Task: estimate the HSE06 result for a W self-interstitial ($\mathrm{W_{i}}$) in wolframite-type MgO$_{4}$W (P2/c) (remark: further charges may be stable).
Answer: (+/0) donor level above the valence band 4.57 eV and donor ionization energy (+/0) 0.27 eV

Task: estimate the r2SCAN with HSE06 band edges result for Ni replacing Mg ($\mathrm{Ni_{Mg}}$) in akimotoite (MgO$_{3}$Si) (R$\bar{3}$).
Answer: (−/2−) double acceptor level above the valence band 8.01 eV and (−/2−) double acceptor level below the conduction band 0.13 eV

Task: estimate the HSE06 result for N replacing O ($\mathrm{N_{O}}$) in tetragonal Al$_{7}$FO$_{16}$Sr$_{6}$ (I$\bar{4}$2d) (site 16e at 0.04 0.2 0.73).
Answer: (+/0) donor level above the valence band 1.18 eV, donor ionization energy (+/0) 4.08 eV, acceptor ionization energy (0/−) 2.74 eV and (0/−) acceptor level below the conduction band 2.52 eV

Q: What does HSE06 give for Al replacing Si ($\mathrm{Al_{Si}}$) in monoclinic SSeSi (P2$_{1}$/c)?
A: The (+/0) donor level above the valence band is 0.55 eV, the donor ionization energy (+/0) is 3.15 eV, the acceptor ionization energy (0/−) is 0.80 eV and the (0/−) acceptor level below the conduction band is 2.90 eV.

Task: estimate the r2SCAN with HSE06 band edges result for N replacing O ($\mathrm{N_{O}}$) in monoclinic LaO$_{4}$V (site 4e at 0.34 0.61 0.02) (remark: further charges may be stable).
Answer: (3+/+) transition level above the valence band 1.79 eV, (3+/+) transition level below the conduction band 3.36 eV, (+/−) transition level above the valence band 2.14 eV and (+/−) transition level below the conduction band 3.01 eV

Task: estimate the HSE06 result for Ho replacing Cd ($\mathrm{Ho_{Cd}}$) in rhombohedral ordered Cd$_{0.5}$Zn$_{0.5}$Te (R3m) (remark: 4f levels left out).
Answer: (+/0) donor level above the valence band 1.67 eV and donor ionization energy (+/0) 0.01 eV

Task: estimate the HSE06 result for O replacing P ($\mathrm{O_{P}}$) in orthorhombic GeP$_{2}$ (Pbam) (site 4h at 0.05 0.9 0.5) (remark: further charges may be stable).
Answer: (+/−) transition level above the valence band 0.98 eV and (+/−) transition level below the conduction band 0.66 eV

Task: estimate the HSE06 result for P on Si's site in α-SrSiO3 (C2/c) (site 4e at 0 0.83 0.25).
Answer: (+/−) transition level above the valence band 4.94 eV and (+/−) transition level below the conduction band 1.48 eV

Task: estimate the r2SCAN+rVV10 with HSE06 band edges result for a Ga vacancy ($\mathrm{V_{Ga}}$) in tetragonal Ga$_{2}$S$_{4}$Te (I4/m) (remark: further charges may be stable).
Answer: acceptor ionization energy (0/−) 0.31 eV, (0/−) acceptor level below the conduction band 2.28 eV, (−/2−) double acceptor level above the valence band 0.48 eV, (−/2−) double acceptor level below the conduction band 2.11 eV, (2−/3−) triple acceptor level above the valence band 0.83 eV and (2−/3−) triple acceptor level below the conduction band 1.75 eV

Task: estimate the HSE06 result for a Na–Cl defect pair ($\mathrm{Na_{Cu}}$–$\mathrm{Cl_{O}}$) in cuprite Cu$_{2}$O (remark: Cl_O–Na_Cu(-1) has rearranged away from the named sites).
Answer: (+/−) transition level above the valence band 1.26 eV and (+/−) transition level below the conduction band 0.77 eV

Q: What does r2SCAN with HSE06 band edges give for Cr replacing Bi ($\mathrm{Cr_{Bi}}$) in monoclinic BiCa$_{2}$GaO$_{6}$ (P2$_{1}$/c)?
A: The (2+/+) double donor level above the valence band is 1.16 eV, the (2+/+) double donor level below the conduction band is 1.59 eV, the (+/0) donor level above the valence band is 1.81 eV, the donor ionization energy (+/0) is 0.94 eV, the acceptor ionization energy (0/−) is 2.26 eV and the (0/−) acceptor level below the conduction band is 0.49 eV.

Task: estimate the r²SCAN result for a S–F defect pair ($\mathrm{S_{O}}$–$\mathrm{F_{O}}$) in monoclinic HfO$_{2}$ (P2$_{1}$/c) (remark: F_O–S_O(+5) may not be converged; a level of F_O–S_O may be missing).
Answer: (5+/3+) transition level above the valence band 0.44 eV

Q: What does HSE06 give for F on S's site in BaAl4S7 (Pmn21) (site 2a at 0 0.86 0.52)?
A: The (+/−) transition level above the valence band is 3.10 eV and the (+/−) transition level below the conduction band is 1.05 eV.

Q: What does HSE06 give for a C-on-Al antisite defect ($\mathrm{C_{Al}}$) in orthorhombic Al$_{4}$CO$_{4}$ (Cmc2$_{1}$) (site 8b at 0.23 0.34 0.79)?
A: The (+/0) donor level above the valence band is 2.93 eV, the donor ionization energy (+/0) is 2.25 eV, the acceptor ionization energy (0/−) is 3.32 eV, the (0/−) acceptor level below the conduction band is 1.86 eV, the (−/2−) double acceptor level above the valence band is 4.86 eV and the (−/2−) double acceptor level below the conduction band is 0.32 eV.

Task: estimate the HSE06 result for Sn replacing As ($\mathrm{Sn_{As}}$) in orthorhombic As$_{3}$Ca$_{4}$ (Pbam) (site 4f at 0 0.5 0.12) (remark: further charges may be stable).
Answer: acceptor ionization energy (0/−) 0.15 eV and (0/−) acceptor level below the conduction band 0.97 eV

Task: estimate the PBE0 result for an O–Ge defect pair ($\mathrm{O_{N}}$–$\mathrm{Ge_{Al}}$) in w-AlN.
Answer: (2+/0) transition level above the valence band 3.44 eV and (0/2−) transition level above the valence band 5.74 eV

Task: estimate the HSE06 result for Ni in an interstitial position ($\mathrm{Ni_{i}}$) in a-Si$_{42.86}$N$_{57.14}$ (mean over sites) (remark: this method failed its lab check in oxides; a learned potential made the glass; often metastable; the carrier often lies away from the defect).
Answer: (3+/2+) triple donor level above the valence band -0.39 eV and (3+/2+) triple donor level below the conduction band 4.60 eV

Task: estimate the r2SCAN+rVV10 with HSE06 band edges result for Sn on In's site in BiInS3 (P21/m) (remark: further charges may be stable).
Answer: (+/−) transition level above the valence band 1.46 eV and (+/−) transition level below the conduction band 0.51 eV

Task: estimate the r2SCAN with HSE06 band edges result for N replacing Sn ($\mathrm{N_{Sn}}$) in NiSnZr half-Heusler (remark: further charges may be stable).
Answer: (+/0) donor level above the valence band 0.28 eV and donor ionization energy (+/0) 0.30 eV

Task: estimate the DD-RSH-CAM result for W replacing Ta ($\mathrm{W_{Ta}}$) in rhombohedral ordered LiTa$_{0.25}$Nb$_{0.75}$O$_{3}$ (R3).
Answer: (+/0) donor level above the valence band 4.68 eV, donor ionization energy (+/0) 1.56 eV, acceptor ionization energy (0/−) 4.86 eV, (0/−) acceptor level below the conduction band 1.39 eV, (−/2−) double acceptor level above the valence band 5.26 eV and (−/2−) double acceptor level below the conduction band 0.98 eV

Q: What does DD-RSH-CAM give for Cr replacing Zr ($\mathrm{Cr_{Zr}}$) in monoclinic Ac$_{2}$Cs$_{2}$Se$_{6}$Zr (C2/m)?
A: The (+/−) transition level above the valence band is 1.14 eV, the (+/−) transition level below the conduction band is 2.23 eV, the (−/2−) double acceptor level above the valence band is 2.19 eV and the (−/2−) double acceptor level below the conduction band is 1.18 eV.

Q: What does DD-RSH-CAM give for W on Ta's site in Ta2O3(TeO3)2 (P21/c) (site 4e at 0.37 0.0 0.6)?
A: The (+/0) donor level above the valence band is 3.93 eV and the donor ionization energy (+/0) is 1.92 eV.

Task: estimate the r2SCAN+rVV10 with HSE06 band edges result for O replacing Sb ($\mathrm{O_{Sb}}$) in orthorhombic AgK$_{2}$Sb (Cmcm) (remark: further charges may be stable).
Answer: (+/−) transition level above the valence band 1.08 eV and (+/−) transition level below the conduction band 0.62 eV

Task: estimate the HSE06 result for C on N's site next to Sn on Ga's site in wurtzite GaN (P63mc).
Answer: (+/0) donor level above the valence band 0.15 eV and donor ionization energy (+/0) 3.04 eV